## tetragonal Hf2NbTe2 in I4/mmm
r2SCAN+D4 results
energy of formation: -0.69 eV/atom

## rhombohedral K2SrC2O6 in R-3m
DFT-r2SCAN results
energy of formation: -2.18 eV/atom

## monoclinic ZnCuSi2O6 in Cm
DFT-r2SCAN results
remark: doubtful: it includes the strain energy of another functional's geometry
energy of formation: -1.99 eV/atom

## tetragonal SrPt2Al2 in P4/nmm
r2SCAN+rVV10 results
energy of formation: -1.03 eV/atom

## rhombohedral Y2Cd14Zn3 in R-3m, spin-unpolarized
DFT-r2SCAN results
energy of formation: -0.15 eV/atom

## rhombohedral Eu6TeO12 in R-3
DFT-r2SCAN results
energy of formation: -2.84 eV/atom

## TaW4SiB2 in I4/mcm
DFT-PBE results
energy of formation: -0.35 eV/atom

## orthorhombic Sc3OsC4 in Immm
DFT-r2SCAN results
energy of formation: -0.55 eV/atom

## Ru2TiSb in I4/mmm
DFT-PBE results
energy of formation: -0.38 eV/atom

## NbSn13 in P4/m
DFT-PBEsol results
energy of formation: 0.01 eV/atom

## trigonal BaMg2Sb2 in P-3m1
DFT-r2SCAN results
energy of formation: -0.97 eV/atom

## Ga2AlS3Cl3 in Pmn21
DFT-PBE results
energy of formation: -1.04 eV/atom

## rhombohedral KNiSe2 in R-3m
DFT-r2SCAN results
energy of formation: -0.65 eV/atom

## cubic LiScMgPt in F-43m
DFT-r2SCAN results
energy of formation: -0.72 eV/atom

## tetragonal Li2NiRu3Si2 in P-4m2
DFT-r2SCAN results
energy of formation: -0.41 eV/atom

## orthorhombic Ta4Os2Ge3 in Ima2
DFT-r2SCAN results
energy of formation: -0.33 eV/atom